Calculated properties

At the r2SCAN+rVV10 level, BaAg2SnSe3S (P1) shows a density-of-states mass of conduction electrons of 0.29 m0, an electron effective density of states (Nc) at 300 K of 3.9e+18 per cm³, an energy offset of the second conduction band from the first of 1.46 eV, a m$_{h}$* of 0.40 m0, a valence-band density-of-states effective mass of 0.42 m0 and a N$_{V}$ (300 K) of 6.8e+18 per cm³.